Crystal, Space group, Functional, Result
Ga2AsCl, Pmn2_1, r2SCAN meta-GGA, cell volume V (Z = 2) 211.3 Å³
Co, Fm-3m, DFT (PBE), unit cell volume (4 atoms) 43.84 Å³